| compound | space group | case | functional | Np IS vs. NpAl2 [mm/s] |
|---|---|---|---|---|
| CsNpV2O8 | C2/m, monoclinic | recoil-free γ-ray resonance absorption by neptunium-237 | r2SCAN | -39 |